Simulation summary

Formula	Symmetry	System	Method	Remark	Result	experiment
amorphous Ta2O5-TiO2-GeO2 (28.2 mol% Ta2O5 and 21.8 mol% GeO2, balance TiO2)	-	-	r²SCAN+rVV10	a learned potential made the glass	density (d) 5.739 g/cc; modulus of elasticity in tension 88.066 GPa; average cation coordination number 5.347; mean bond length ⟨d⟩ 1.919 Å; formation energy -2.905 eV per atom	-
VNbO4	C2/c	(110) surface plane, slab thickness = 8.8 Å	HSE06	-	calculated band gap E_g 2.1 eV	-
La12Ni6Si	Im-3	-	r2SCAN	-	EPC constant λ 1.46; share of the total EPC constant due to the three lowest-frequency phonon branches 20 %; superconducting critical temperature T_c 6.6 K; anisotropic superconducting transition temperature 6.6 K; McMillan superconducting critical temperature 6.3 K; Allen–Dynes T_c 7.1 K	-
ZrPt	Cmcm	-	BEEF-vdW, with its ensemble's spread	-	E_f -1.1 eV per atom	formation enthalpy -190 kJ/mol
Sc3Mg3In2	Pmmm	-	r2SCAN	-	cell volume per atom 22 Å³ per atom	-
MnWO4 (manganese(II) tungstate)	P2/c	-	AM05	in its own antiferromagnetic order	magnetization M 0.0 μB per atom	-
HfV2WO10	P4	under an applied pressure of 10 GPa	r2SCAN	doubtful	effective mass of electrons 1.44 m0	-
LaRh2PtB	P4/mmm	-	PBEsol	-	lowest optical phonon frequency at Γ (imaginary shown as negative) 65.86 cm-1	-